Simulation summary

crystal, space group, method, remark, result
AlFe8Sc3, "R3m, No. 160", r2SCAN meta-GGA, the magnetic order is undecided, net magnetic moment μ 0.00 Bohr magnetons per atom
TaTi3C2N2, "R-3m, No. 166", N12, -, volume 9.7 A^3/atom